compound	space group	method	result
HfZrSiGe	P2₁/m	optB88-vdW	unit cell volume 145.8 Å³; number of formula units Z 2
Ca2HgO2Cl2	C2/m	r2SCAN meta-GGA	unit cell volume 290.5 Å³; number of formula units Z 2; volume per atom 20.75 Å³
Ag₅Ge₂	R3̄m	MACE-MPA-0 (machine-learned potential)	unit cell volume (hexagonal axes) 398.5 Å³; number of formula units Z 3
GeWO5	I4mm	MACE-MPA-0 (machine-learned potential)	unit cell volume 233.9 Å³; number of formula units Z 2; volume per atom 16.71 Å³
SrTl	Pm3̄m	vdW-DF	unit cell volume (Z = 1) 73.06 Å³
lutetium carbodiimide	P6/mmm	r2SCAN meta-GGA	unit cell volume (11 atoms) 184.1 Å³
La₃Th₄Ga₃	P6₃mc	r2SCAN meta-GGA	unit cell volume (20 atoms) 606.8 Å³
VWMo₂Si₈	Pmmm	r2SCAN meta-GGA	unit cell volume 158.1 Å³; number of atoms in the cell 12
Ti₂MoGa	P4/mmm	SCAN+rVV10	unit cell volume 62.33 Å³; number of atoms in the cell 4; volume per atom 15.58 Å³
BaSrHgP₂	Cmc2₁	HSE06 hybrid DFT	unit cell volume (20 atoms) 568.5 Å³
CoCrO(AsO₄)	C2/c	r2SCAN meta-GGA	unit cell volume (32 atoms) 366.7 Å³
WReSi₄	P4/mmm	r2SCAN meta-GGA	unit cell volume (Z = 1) 79.38 Å³
lithium tetrafluoroantimonate	R3̄m	DFT (PBE)	unit cell volume (hexagonal axes) 243.2 Å³; number of atoms in the cell 18
Sc₄Pd₂AgIn	R3̄m	DFT (PBEsol)	unit cell volume (hexagonal axes) 454.5 Å³; number of atoms in the cell 24
Sb₃AlAs₄	Pmm2	DFT-LDA	unit cell volume (Z = 1) 188.7 Å³; volume per atom 23.58 Å³
Ba₆CdSn₃Nb₂O₁₈	I4/m	r2SCAN meta-GGA	unit cell volume (60 atoms) 864.6 Å³; volume per atom 14.41 Å³
D023 titanium trialuminide	-	r2SCAN meta-GGA	unit cell volume 248.8 Å³; number of formula units Z 4; volume per atom 15.55 Å³
Li₄AlTaO₆	Amm2	DFT (PBEsol)	unit cell volume 252.9 Å³; number of atoms in the cell 24
NaBaSF	P4/nmm	r2SCAN meta-GGA	unit cell volume 180.5 Å³; number of formula units Z 2; volume per atom 22.56 Å³
Cs2PdSe8	I41/acd	DFT (PBEsol)	unit cell volume 2854 Å³; number of atoms in the cell 88
TlAgBi2SnSe2S3	R3m	r2SCAN+rVV10	unit cell volume (hexagonal axes, 30 atoms) 760.2 Å³
HfTiVN₃	C2/c	PET-OMat-S (machine-learned potential)	unit cell volume (Z = 4) 244.8 Å³
Th₂O₂NF	R3m	HSE06 hybrid DFT	unit cell volume (hexagonal axes) 268.2 Å³; number of formula units Z 3; volume per atom 14.90 Å³
diamond-cubic germanium	Fd3̄m	DFT (PBEsol)	unit cell volume 182.9 Å³; number of atoms in the cell 8